{"compound": "cubic Pa3Sb4", "space_group": "I-43d", "method": "DFT-PBEsol", "density [g/cm³]": 10.67, "states at Fermi level [per eV per atom]": 2.08}
{"compound": "rhombohedral LaLuN2", "space_group": "R-3m", "method": "r2SCAN+rVV10", "density [g/cm³]": 9.06, "energy above competing phases [meV/atom]": 89, "cohesive energy [eV/atom]": 6.38}
{"compound": "rhombohedral Mn2CrI4Br3", "space_group": "R-3m", "method": "r2SCAN+rVV10", "density [g/cm³]": 4.67, "energy above competing phases [meV/atom]": 206, "cohesive energy [eV/atom]": 2.82}
{"compound": "rhombohedral MgHfAs2", "space_group": "R-3m", "method": "DFT-r2SCAN", "density [g/cm³]": 7.14, "states at Fermi level [per eV per atom]": 0.147}